sinoite (Si₂ON₂), point defect H_O
functional: DD-RSH-CAM
remark: further charges may be stable
zero-phonon energy for hole capture at a centre of charge 0: 4.85 eV
E_rel (h⁺ capture at q = 0): 0.93 eV
mean phonon energy E_ph for capture of a hole by the 0 charge state: 96 meV
lower bound on the HR factor for hole capture at charge 0: 9.6
classical barrier ΔE_b for non-radiative hole capture in the 0 charge state: 4.15 eV
photoluminescence peak energy for radiative recombination of a valence-band hole with the defect in charge state 0: 3.92 eV